- Sr2ZrTiO6 (space group P4/mcc): DFT-PBE unit-cell volume 263.4 Å³, number of formula units Z 2, volume per atom 13.17 Å³
- rhombohedral Si3Te4 (space group R-3m, rhombohedral): vdW-DF3-opt1 unit-cell volume (hexagonal axes) 535.3 Å³, number of formula units Z 3, volume per atom 25.49 Å³
- FeSi-type RuSi (space group P213, cubic): hybrid DFT (HSE06) unit-cell volume 102.8 Å³, number of formula units Z 4
- tetragonal Ba7Bi3O2 (space group I4/mmm, tetragonal): DFT (r2SCAN) unit-cell volume 853.7 Å³, number of atoms in the cell 24
- tetragonal ordered Sr0.5Ca0.5TiO3 (space group I-42m, tetragonal): DFT-PBEsol unit-cell volume 228.9 Å³, number of atoms in the cell 20
- orthorhombic Ba2CuF6 (space group Cmce, orthorhombic): r²SCAN+U+rVV10 unit-cell volume 533.2 Å³, number of atoms in the cell 36
- SiSSe (space group I212121): DFT-PBE unit-cell volume (12 atoms) 303.9 Å³
- TiSn2S3Se3 (space group P3m1): PET-OMat-S+D3(BJ) (machine-learned potential) unit-cell volume (Z = 1) 204.6 Å³
- rhombohedral KPF6 (space group R-3, rhombohedral): DFT (r2SCAN) unit-cell volume (hexagonal axes, 24 atoms) 310.6 Å³
- rhombohedral Se (space group R-3m, rhombohedral): vdW-DF2 unit-cell volume (hexagonal axes, 6 atoms) 183.8 Å³
- Li3CoO4 (space group Cmmm): DFT (r2SCAN) (remark: not the ground state) unit-cell volume 127.1 Å³, number of formula units Z 2
- orthorhombic Ba2MgAs2 (space group Ibam, orthorhombic): DFT (r2SCAN) unit-cell volume 642.4 Å³, number of formula units Z 4, volume per atom 32.12 Å³
- rhombohedral RbBaF3 (space group R3c, rhombohedral): DFT (r2SCAN) unit-cell volume (hexagonal axes, Z = 6) 704.4 Å³
- hexagonal WC (space group P-6m2, hexagonal): DFT (r2SCAN) unit-cell volume (Z = 1) 20.76 Å³
- tetragonal SrMoO4 (space group I41/amd, tetragonal): DFT (r2SCAN) unit-cell volume 402.2 Å³, number of formula units Z 4, volume per atom 16.76 Å³
- rhombohedral La2PtTe (space group R-3m, rhombohedral): hybrid DFT (HSE06) unit-cell volume (hexagonal axes, Z = 3) 373.2 Å³
- TlCu3Al4O12 (space group Im-3): DFT (r2SCAN) unit-cell volume 361.2 Å³, number of formula units Z 2, volume per atom 9.030 Å³
- Au2Al (space group Cmc21): PET-MAD-S 1.6 (machine-learned potential) unit-cell volume (12 atoms) 206.1 Å³
- tetragonal NiAgZn5 (space group P4/mmm, tetragonal): MACE-MPA-0 (machine-learned potential) unit-cell volume (Z = 1) 107.6 Å³, volume per atom 15.37 Å³
- full-Heusler Ni2HfSn (space group Fm-3m, cubic): DFT (r2SCAN) unit-cell volume (16 atoms) 240.8 Å³
- monoclinic NiCuAl2 (space group P2/m, monoclinic): PET-OMat-S (machine-learned potential) unit-cell volume (4 atoms) 51.93 Å³
- trigonal RbY2AsTe2 (space group P-3m1, trigonal): r²SCAN+rVV10 unit-cell volume (6 atoms) 191.9 Å³
- Co3AuN (space group Pm-3m): DFT (LDA) unit-cell volume (Z = 1) 52.79 Å³
- monoclinic Mo2ReS3Se3 (space group Cm, monoclinic): r²SCAN+D3(BJ) unit-cell volume 347.6 Å³, number of atoms in the cell 18, volume per atom 19.31 Å³